## a-Si0.93Mg0.07OxNy (N/(N+O) = 0.18)
r2SCAN meta-GGA results
remark: a learned potential made the glass
formation energy: -2.495 eV/atom

## a-As13S55.4Si9Te22.6
r2SCAN+D3 results
remark: a learned potential made the glass
formation energy: -0.152 eV/atom

## a-Si0.57Ta0.43OxNy (N/(N+O) = 0.11)
r2SCAN meta-GGA results
remark: a learned potential made the glass
formation energy: -2.670 eV/atom

## amorphous Si50Al24Sc17Y9 oxynitride with 29% N
r2SCAN meta-GGA results
remark: a learned potential made the glass
formation energy: -2.575 eV/atom

## a-As19Ge22Se44Si15
r2SCAN+D3 results
remark: a learned potential made the glass
formation energy: -0.150 eV/atom